| crystal | space group | theory | unit cell volume [Å³] | number of formula units Z | volume per atom [Å³] |
|---|---|---|---|---|---|
| cubic calcium hydride | #225 | DFT-PBEsol | 154.2 | 4 | 12.85 |